orthorhombic InGa$_3$Al$_2$P$_6$ (Pmm2) | PET-OMAD-S (machine-learned potential) | elastic-constant Debye temperature T$_D$ 394.9 K